Calculated properties

| compound | symmetry | functional | remark | net moment [μB/formula unit] |
|---|---|---|---|---|
| Y5Bi3 | Pnma | r²SCAN | - | 0.00 |
| Cr(SO₄)F | C2/c | r²SCAN+U | - | 0.00 |
| nickel antimonide (Ni₃Sb) | I4/mmm | r²SCAN | - | 0.02 |
| sodium dysprosium chloride (Na₃DyCl₆) | C2 | r²SCAN+rVV10 | 4f moments left out | 0.00 |
| IrAsS | Pca21 | r²SCAN | - | 0.00 |
| thallium gallium chromium fluoride (Tl₂GaCrF₆) | Pmmn | r²SCAN+U | - | 3.0 |
| MnNbO4 | P2/c | HSE06 | not the ground state | 4.00 |
| Fe₉Au₂Zn intermetallic | Pmmm | GGA-PBE | another spin order may be lower | 23.60 |
| 1T-nickel ditelluride | - | vdW-DF2 | - | 0.00 |
| RhTeCl | P-3m1 | vdW-DF-cx | - | 0.00 |
| terbium copper sulfide (TbCuS₂) | P2₁/c | r²SCAN | 4f moments left out | 0.00 |
| Na₃Ag₂Cu(CN)₆ | C2/m | r²SCAN | - | 0.00 |
| CaO₂ (calcium peroxide) | Pa-3 | r²SCAN | - | 0.00 |
| NiPdAuZn intermetallic | Pmmm | HISS | doubtful: the cell isn't fully relaxed; another spin order may be lower | 0.96 |
| ThRu₂SiC | Cmcm | r²SCAN | - | 0.00 |
| CrIr intermetallic | P-6m2 | r²SCAN | - | 0.00 |
| HfFe2 | Fd-3m | r²SCAN | - | 3.54 |
| ZrMnAu₂ intermetallic | Fm-3m | r²SCAN | - | 0.00 |
| InAlSi2Te6 | I4/mcm | r²SCAN+rVV10 | - | 0.00 |
| claudetite (arsenic trioxide) | P2₁/c | r²SCAN+rVV10 | - | 0.00 |
| gadolinium ruthenium oxide (Gd₅Ru₂O₁₂) | C2/m | r²SCAN | - | 0.00 |
| ScNi₅ intermetallic | P6/mmm | GGA-PBE | - | 1.48 |
| La2IrO6 | P21/c | r²SCAN | - | 0.00 |
| lanthanum thorium uranium oxide (La₂Th₂UO₁₀) | R-3m | r²SCAN | - | 0.00 |